- HgS (P6_3mc, hexagonal): PET-OMat-S (machine-learned potential) unit cell volume 431.8 Å³, number of formula units Z 8
- Ba2SrTi3O9 (Amm2, orthorhombic): SevenNet-0 (machine-learned potential) unit cell volume 394.7 Å³, number of formula units Z 2
- Ba2TeSe2 (I4/mmm, tetragonal): SG4 unit cell volume 328.0 Å³, number of atoms in the cell 10
- Na2YScTe4 (P2/m, monoclinic): B1WC unit cell volume (8 atoms) 235.3 Å³